Calculated properties

NiSbSe [Pmn21, no. 31]; r2SCAN meta-GGA; number of 4p electrons per selenium atom in filled states: 4.5; centroid of the occupied Se 4p PDOS (EF = 0): -4.13 eV
NiPd4Zn3 [P4/mmm, no. 123]; r2SCAN meta-GGA; number of 3d electrons per nickel atom in filled states: 8.9; centroid of the occupied Ni 3d PDOS (EF = 0): -1.42 eV; number of 4d electrons per palladium atom in filled states: 9.5; centroid of the occupied Pd 4d PDOS (EF = 0): -3.32 eV; number of 3d electrons per zinc atom in filled states: 10; centroid of the occupied Zn 3d PDOS (EF = 0): -7.44 eV
YHfZn17 [R3m, no. 160]; r2SCAN meta-GGA; number of 4d electrons per yttrium atom in filled states: 3.1; centroid of the occupied Y 4d PDOS (EF = 0): -2.30 eV; number of 5d electrons per hafnium atom in filled states: 3.9; centroid of the occupied Hf 5d PDOS (EF = 0): -2.14 eV; number of 3d electrons per zinc atom in filled states: 10; centroid of the occupied Zn 3d PDOS (EF = 0): -7.96 eV
Nb3V2Ge3 [P63/mcm]; r2SCAN meta-GGA; number of 4d electrons per niobium atom in filled states: 4.3; centroid of the occupied Nb 4d PDOS (EF = 0): -2.28 eV; number of 3d electrons per vanadium atom in filled states: 4.0; centroid of the occupied V 3d PDOS (EF = 0): -1.89 eV; number of 4s electrons per germanium atom in filled states: 1.3; centroid of the occupied Ge 4s PDOS (EF = 0): -9.65 eV
Ti3Zn [Pm-3n]; r2SCAN meta-GGA; number of 3d electrons per titanium atom in filled states: 3.1; centroid of the occupied Ti 3d PDOS (EF = 0): -1.14 eV; number of 3d electrons per zinc atom in filled states: 9.9; centroid of the occupied Zn 3d PDOS (EF = 0): -7.13 eV
Cu6Zn2Si [C2/m]; r2SCAN meta-GGA; number of 3d electrons per copper atom in filled states: 9.8; centroid of the occupied Cu 3d PDOS (EF = 0): -3.46 eV; number of 3d electrons per zinc atom in filled states: 10; centroid of the occupied Zn 3d PDOS (EF = 0): -7.85 eV; number of 3p electrons per silicon atom in filled states: 3.6; centroid of the occupied Si 3p PDOS (EF = 0): -4.46 eV
CoAuSb2 [P-3m1, no. 164]; r2SCAN meta-GGA; number of 5p electrons per antimony atom in filled states: 3.4; centroid of the occupied Sb 5p PDOS (EF = 0): -3.90 eV
ErIr2Si2 [I4/mmm, no. 139]; r2SCAN meta-GGA; number of 5d electrons per erbium atom in filled states: 2.2; centroid of the occupied Er 5d PDOS (EF = 0): -3.40 eV; number of 5d electrons per iridium atom in filled states: 8.1; centroid of the occupied Ir 5d PDOS (EF = 0): -3.91 eV; number of 3p electrons per silicon atom in filled states: 2.9; centroid of the occupied Si 3p PDOS (EF = 0): -4.79 eV
Sm2Ir3Ge5 [Ibam, no. 72]; r2SCAN meta-GGA; number of 5d electrons per samarium atom in filled states: 2.2; centroid of the occupied Sm 5d PDOS (EF = 0): -2.90 eV; number of 5d electrons per iridium atom in filled states: 8.1; centroid of the occupied Ir 5d PDOS (EF = 0): -3.28 eV; number of 4s electrons per germanium atom in filled states: 1.4; centroid of the occupied Ge 4s PDOS (EF = 0): -9.33 eV
V6MoGe [Cmmm]; r2SCAN meta-GGA; number of 4p electrons per germanium atom in filled states: 3.2; centroid of the occupied Ge 4p PDOS (EF = 0): -3.87 eV
DyAgPb [P63mc]; r2SCAN meta-GGA; number of 5d electrons per dysprosium atom in filled states: 2.1; centroid of the occupied Dy 5d PDOS (EF = 0): -2.49 eV; number of 4d electrons per silver atom in filled states: 9.7; centroid of the occupied Ag 4d PDOS (EF = 0): -5.55 eV; number of 6s electrons per lead atom in filled states: 1.5; centroid of the occupied Pb 6s PDOS (EF = 0): -9.42 eV
Ni12SnGe3 [P4/mmm]; r2SCAN meta-GGA; number of 3d electrons per nickel atom in filled states: 8.9; centroid of the occupied Ni 3d PDOS (EF = 0): -1.95 eV; number of 5s electrons per tin atom in filled states: 1.5; centroid of the occupied Sn 5s PDOS (EF = 0): -8.68 eV; number of 5p electrons per tin atom in filled states: 2.9; centroid of the occupied Sn 5p PDOS (EF = 0): -4.75 eV
Mn6Ge2N [P-4m2, no. 115]; r2SCAN meta-GGA; number of 3d electrons per manganese atom in filled states: 5.6; centroid of the occupied Mn 3d PDOS (EF = 0): -3.21 eV; number of 4s electrons per germanium atom in filled states: 1.6; centroid of the occupied Ge 4s PDOS (EF = 0): -9.21 eV; number of 4p electrons per germanium atom in filled states: 3.5; centroid of the occupied Ge 4p PDOS (EF = 0): -3.60 eV
Ba8AsN2 [C2/m, no. 12]; r2SCAN+rVV10; number of 5p electrons per barium atom in filled states: 6.0; centroid of the occupied Ba 5p PDOS (EF = 0): -14.20 eV; number of 4s electrons per arsenic atom in filled states: 1.9; centroid of the occupied As 4s PDOS (EF = 0): -9.68 eV; number of 4p electrons per arsenic atom in filled states: 4.8; centroid of the occupied As 4p PDOS (EF = 0): -1.81 eV
CaCu6Sb2 [P4/mmm]; r2SCAN meta-GGA; number of 3d electrons per copper atom in filled states: 9.8; centroid of the occupied Cu 3d PDOS (EF = 0): -3.04 eV; number of 5s electrons per antimony atom in filled states: 1.8; centroid of the occupied Sb 5s PDOS (EF = 0): -9.72 eV; number of 5p electrons per antimony atom in filled states: 4.2; centroid of the occupied Sb 5p PDOS (EF = 0): -3.31 eV
CsNaPtSb2 [Cmcm, no. 63]; r2SCAN+rVV10; number of 5p electrons per antimony atom in filled states: 3.8; occupied Sb 5p band centre relative to the VBM: -2.51 eV
ScHfCS [P-3m1, no. 164]; r2SCAN meta-GGA; number of 3d electrons per scandium atom in filled states: 1.7; centroid of the occupied Sc 3d PDOS (EF = 0): -3.23 eV; number of 5d electrons per hafnium atom in filled states: 2.9; number of 2p electrons per carbon atom in filled states: 3.5; centroid of the occupied C 2p PDOS (EF = 0): -3.01 eV; number of 3p electrons per sulfur atom in filled states: 4.7
Sr2MnPt3Sn4 [P-4m2, no. 115]; r2SCAN meta-GGA; number of 3d electrons per manganese atom in filled states: 5.5; centroid of the occupied Mn 3d PDOS (EF = 0): -3.32 eV; number of 5d electrons per platinum atom in filled states: 9.2; centroid of the occupied Pt 5d PDOS (EF = 0): -3.41 eV; number of 5s electrons per tin atom in filled states: 1.5; centroid of the occupied Sn 5s PDOS (EF = 0): -7.67 eV
IrSbSe [Pca21, no. 29]; r2SCAN meta-GGA; number of 4p electrons per selenium atom in filled states: 4.4; occupied Se 4p band centre relative to the VBM: -3.68 eV
LaAu2In2 [P4/nmm, no. 129]; r2SCAN meta-GGA; number of 5s electrons per indium atom in filled states: 1.2; centroid of the occupied In 5s PDOS (EF = 0): -5.81 eV; number of 5p electrons per indium atom in filled states: 2.3; centroid of the occupied In 5p PDOS (EF = 0): -2.81 eV
La8Ga2Al [Immm, no. 71]; r2SCAN meta-GGA; number of 5d electrons per lanthanum atom in filled states: 2.3; centroid of the occupied La 5d PDOS (EF = 0): -1.24 eV; number of 4f electrons per lanthanum atom in filled states: 0.1; centroid of the occupied La 4f PDOS (EF = 0): -0.85 eV; number of 4s electrons per gallium atom in filled states: 1.2; centroid of the occupied Ga 4s PDOS (EF = 0): -5.93 eV
Fe2AlB2 [Cmmm, no. 65]; r2SCAN meta-GGA; number of 3d electrons per iron atom in filled states: 6.9; centroid of the occupied Fe 3d PDOS (EF = 0): -2.64 eV; number of 3p electrons per aluminum atom in filled states: 2.2; centroid of the occupied Al 3p PDOS (EF = 0): -4.82 eV; number of 2p electrons per boron atom in filled states: 2.7; centroid of the occupied B 2p PDOS (EF = 0): -5.97 eV
MnH2I2 [C2/m, no. 12]; r2SCAN+U+rVV10; number of 3d electrons per manganese atom in filled states: 5.2; occupied Mn 3d band centre relative to the VBM: -3.93 eV; number of 1s electrons per hydrogen atom in filled states: 1.0; occupied H 1s band centre relative to the VBM: -4.85 eV; number of 5p electrons per iodine atom in filled states: 5.5; occupied I 5p band centre relative to the VBM: -1.99 eV
ScPtGa [Pnma, no. 62]; r2SCAN meta-GGA; number of 3d electrons per scandium atom in filled states: 1.8; centroid of the occupied Sc 3d PDOS (EF = 0): -2.43 eV; number of 5d electrons per platinum atom in filled states: 8.9; centroid of the occupied Pt 5d PDOS (EF = 0): -3.86 eV; number of 4s electrons per gallium atom in filled states: 1.2; centroid of the occupied Ga 4s PDOS (EF = 0): -7.02 eV
La8In3Sn [Pmmn, no. 59]; r2SCAN meta-GGA; number of 5d electrons per lanthanum atom in filled states: 2.2; centroid of the occupied La 5d PDOS (EF = 0): -1.24 eV; number of 4f electrons per lanthanum atom in filled states: 0.1; centroid of the occupied La 4f PDOS (EF = 0): -0.82 eV; number of 5s electrons per indium atom in filled states: 1.2; centroid of the occupied In 5s PDOS (EF = 0): -5.15 eV
SrRuSi3 [I4mm, no. 107]; r2SCAN meta-GGA; number of 4d electrons per ruthenium atom in filled states: 7.7; centroid of the occupied Ru 4d PDOS (EF = 0): -2.48 eV; number of 3p electrons per silicon atom in filled states: 2.8; centroid of the occupied Si 3p PDOS (EF = 0): -3.36 eV
SrAlSi [P63/mmc, no. 194]; r2SCAN meta-GGA; number of 3p electrons per aluminum atom in filled states: 2.5; centroid of the occupied Al 3p PDOS (EF = 0): -3.18 eV; number of 3p electrons per silicon atom in filled states: 3.5; centroid of the occupied Si 3p PDOS (EF = 0): -2.98 eV
Rb3AuTe [P21/m, no. 11]; r2SCAN+rVV10; number of 5p electrons per tellurium atom in filled states: 5.3; occupied Te 5p band centre relative to the VBM: -1.66 eV
TiVPd [P4/nmm, no. 129]; r2SCAN meta-GGA; number of 3d electrons per titanium atom in filled states: 2.8; centroid of the occupied Ti 3d PDOS (EF = 0): -1.84 eV; number of 3d electrons per vanadium atom in filled states: 4.0; centroid of the occupied V 3d PDOS (EF = 0): -1.43 eV; number of 4d electrons per palladium atom in filled states: 9.2; centroid of the occupied Pd 4d PDOS (EF = 0): -3.58 eV
FeRh6Ga5 [Cmmm]; r2SCAN meta-GGA; number of 3d electrons per iron atom in filled states: 6.4; centroid of the occupied Fe 3d PDOS (EF = 0): -4.08 eV; number of 4d electrons per rhodium atom in filled states: 8.4; centroid of the occupied Rh 4d PDOS (EF = 0): -3.22 eV; number of 4s electrons per gallium atom in filled states: 1.0; centroid of the occupied Ga 4s PDOS (EF = 0): -8.23 eV
Y4Ni2SnGe4 [C2/m, no. 12]; r2SCAN meta-GGA; number of 5p electrons per tin atom in filled states: 2.7; centroid of the occupied Sn 5p PDOS (EF = 0): -3.01 eV; number of 4s electrons per germanium atom in filled states: 1.4; centroid of the occupied Ge 4s PDOS (EF = 0): -9.07 eV; number of 4p electrons per germanium atom in filled states: 3.1; centroid of the occupied Ge 4p PDOS (EF = 0): -3.09 eV
Hf4V2In5 [P2/m, no. 10]; r2SCAN meta-GGA; number of 5d electrons per hafnium atom in filled states: 3.1; centroid of the occupied Hf 5d PDOS (EF = 0): -1.94 eV; number of 3d electrons per vanadium atom in filled states: 3.8; centroid of the occupied V 3d PDOS (EF = 0): -1.68 eV; number of 5s electrons per indium atom in filled states: 1.1; centroid of the occupied In 5s PDOS (EF = 0): -5.94 eV